According to Stillinger-Weber (force field), HgZnSe2 in P3m1 has a unit cell volume of 202.2 Å³ and a number of formula units Z of 2. According to DFT (LDA), Nb2Zn in P4/nmm has a unit cell volume of 97.15 Å³ and a number of formula units Z of 2. At the PET-OMat-S (machine-learned potential) level, Cr3Sn in Pm-3n shows a unit cell volume (Z = 2) of 108.7 Å³. According to GAM, FePtO4 in Imm2 has a unit cell volume of 265.2 Å³ and a number of atoms in the cell of 24. At the DFT (PBEsol) level, ordered MgSnP0.5As1.5 in Cc shows a unit cell volume (32 atoms) of 859.9 Å³. According to r²SCAN+U, Ni16AlSi7O32 in P-43m has a unit cell volume of 525.3 Å³ and a number of atoms in the cell of 56. At the DFT (LDA) level, In2AsSb in R-3m shows a unit cell volume (hexagonal axes) of 290.0 Å³ and a number of formula units Z of 3. At the hybrid DFT (HSE06) level, Y2Se2Te in Immm shows a unit cell volume of 321.5 Å³, a number of atoms in the cell of 10 and a volume per atom of 32.15 Å³.